Computed values

Calculations on monoclinic Pd₂P₄S₁₁O (space group P2, #3) with MACE-MPA-0 (machine-learned potential) (remark: doubtful: the cell and its end members may not have kept one structure) yield an excess enthalpy over a mechanical mixture of Pmna PdP₂O₆ and Pmna PdP₂S₆ of 17.4 meV per atom.